First-principles data

Crystal, Space group, System, Method, κ_ph [W/(m K)], Isotopically pure κ_ph [W/(m K)], κ_L at 100 nm grain size [W/(m K)], Thermal diffusivity of the lattice [mm²/s], Isochoric volumetric heat capacity [MJ/(m³ K)], Anharmonic phonon linewidth as a percentage of phonon frequency (weighted by heat capacity)
SrTeO4, Pbcn, at 300 K, r²SCAN, 3.0, 3.0, 2.2, 1.5, 2.03, 1.8
BaCo2(PO4)2, R-3, at 600 K, r²SCAN+U, 2.1, 2.1, 1.9, 0.71, 2.99, 4.3